| formula | symmetry | system | functional | mean outward shift of the defect site's first shell of neighbours [Å] | largest shift of a host atom [Å] |
|---|---|---|---|---|---|
| Ti4MoNi | P4/mmm | neutral Ni vacancy, 24-atom cell | r2SCAN | -0.044 | 0.079 |
| YPd3Se4 | Pm-3n | neutral Pd vacancy, 32-atom cell | r2SCAN | -0.003 | 0.100 |
| copper thiophosphate | P-43m | neutral Cu vacancy defect, 32-atom cell | r2SCAN | -0.067 | 0.106 |
| Ag3 Cs3 P2 | R-3m | neutral P vacancy defect, 32-atom cell | r2SCAN | -0.026 | 0.355 |
| Cd1 O7 Zn6 | C2 | neutral O vacancy defect (site 2 of 4), 28-atom cell | r2SCAN | -0.183 | 0.189 |
| Pb6 Sr1 Y1 | Fm-3m | neutral Sr vacancy defect, 32-atom cell | r2SCAN | -0.148 | 0.148 |
| SnGe6Si | R3m | neutral Ge vacancy (site 6 of 6), 32-atom cell | r2SCAN | -0.098 | 0.522 |
| Li1 Pb1 Rh1 Zr1 | F-43m | neutral Pb vacancy defect, 32-atom cell | r2SCAN | -0.114 | 0.235 |
| Al1 Si2 Y1 | P-3m1 | neutral Si vacancy defect (4-fold site), 32-atom cell | r2SCAN | -0.281 | 0.376 |
| In1 Pt9 Ti2 | P4/mmm | neutral In on the Pt site (site 2 of 4), 24-atom cell | r2SCAN | 0.047 | 0.133 |
| Mo3VS5Se3 | Pm | neutral Se vacancy (site 1 of 3), 24-atom cell | r2SCAN+D3(BJ) | -0.035 | 0.050 |
| Ag2 Ca1 Se4 Te1 | Imma | neutral Ag vacancy defect (site 2 of 2), 32-atom cell | r2SCAN | 0.069 | 0.087 |
| Cd1 Pb1 Se1 Te1 | R3m | neutral Te on the Pb site, 28-atom cell | PBEsol | -0.138 | 0.194 |
| Cu5Si | P-62m | neutral Cu vacancy (next to 9 Cu and 3 Si), 36-atom cell | r2SCAN | -0.032 | 0.036 |
| Mg5 Mn1 Pt6 | Immm | neutral Pt vacancy defect (next to 7 Mg, 1 Mn and 4 Pt), 24-atom cell | r2SCAN | -0.018 | 0.103 |
| Bi4 Rh1 | C2/m | neutral Rh vacancy defect, 30-atom cell | r2SCAN | 0.037 | 0.142 |